First-principles data

| Compound | Space group | Functional | Average volume per atom [Å^3/atom] |
|---|---|---|---|
| SrRu2BGe2 | #123 | PBEsol | 16 |
| Na3In3SnO8 | #166 | r²SCAN | 13 |